DFT results

Ti4C3N in Pm-3m, cubic, F interstitial defect
functional: r2SCAN
change in total magnetic moment of the cell on adding one F atom: 0.00 μB